Calculated properties

[r²SCAN+rVV10] AmBr2 in Pnma: electron effective mass m* = 0.38 mₑ
[DFT-PBEsol] PbGeTeO6 in P312: electron effective mass m* = 0.41 mₑ
[TASK] Cs2HOCl in P21/m: electron effective mass m* = 0.46 mₑ
[r²SCAN+rVV10] K4Au2IBr in P2/m: electron effective mass m* = 0.52 mₑ
[SG4] KYTe2 in P-3m1: electron effective mass m* = 0.52 mₑ
[DFT (r2SCAN)] CeYO2S in P3m1: electron effective mass m* = 2.70 mₑ
[DFT (r2SCAN)] InGa3Al4N8 in P3m1, pressurized to 3 GPa: electron effective mass m* = 0.35 mₑ
[DFT (r2SCAN)] GdLu7O12 in I212121: electron effective mass m* = 0.49 mₑ